Computed values

According to DFT-r2SCAN, TiPtGa (P63/mmc) has a unit cell volume (Z = 2) of 91.62 Å³.

At the DFT-PBEsol level, Y4AsSb3 (Cmmm) shows a volume of the conventional unit cell of 437.7 Å³ and a number of formula units Z of 2.

According to DFT-r2SCAN, Ba4Sr4Y4Al3SiO17N2F (Pm) has a cell volume (72 atoms) of 1014 Å³.

According to r2SCAN+rVV10, RbY2CuS4 (Cmcm) has a unit-cell volume of 737.6 Å³ and a number of atoms in the cell of 32.

At the DFT-HSE06 level, V6Pd3Ni2Ag (C2/m) shows a conventional cell volume of 317.0 Å³ and a number of atoms in the cell of 24.

At the DFT-PBEsol level, MoWSb3 (Cm) shows a unit cell volume (Z = 4) of 414.9 Å³.

At the DFT-PBE level, chalcopyrite silver gallium telluride shows a unit cell volume (16 atoms) of 506.3 Å³ and a volume per atom of 31.64 Å³.

At the DFT-r2SCAN level, FeSbSe (Pmn21) shows a unit cell volume (Z = 2) of 113.1 Å³.